1. La2CoZn8 (P4/mmm): PBE magnetic moment 0.00 μB/formula unit
2. VS2 (P6_3mc): HSE06+D3(BJ) (remark: other calculations of this phase find no net moment) magnetic moment 1.00 μB/formula unit
3. CuMgO2 (Cmme): r²SCAN+U magnetic moment 0.00 μB/formula unit
4. EuCd2Sb2 (P-3m1): PBEsol+SOC magnetic moment 6.92 μB/formula unit